{"formula": "Na2Y2B2TeO10", "sg": "P21/c", "case": "Si on B's site", "xc": "the study of a defect in HSE06 (on r2SCAN's structures)", "E_A − E_VBM of the defect (HSE06) [eV]": 3.06, "deepest defect energy level above the VBM or below the CBM, whichever is closer (DFT-HSE06) [eV]": 1.97, "dopant donor level below the CBM (HSE06) [eV]": 1.97}